DFT results

## Ga2SbP in I-42d, interstitial Sb, in the growth that favours it most
r2SCAN with HSE06 band edges results
defect formation energy ΔH_D,q (q = -2, E_F = E_V): 6.82 eV

## orthorhombic Co3GaTb3 in Cmcm, No. 63
DFT (r2SCAN) results
single-crystal elastic constant C44: 27.5 GPa
single-crystal elastic constant C55: 26.5 GPa
single-crystal elastic constant C66: 30.5 GPa

## monoclinic InN6Sc3Y2 in C2, No. 5, carbon replacing nitrogen (site 1 of 3), 1 in 18
DFT (r2SCAN) results
substitutional energy: 3.92 eV

## orthorhombic zirconium trisulphide(010) surface in Cmcm, No. 63, terminated by 2 S, with Zr beneath, from the bulk band edges
hybrid DFT (HSE06) results
valence band maximum below the vacuum level: 6.46 eV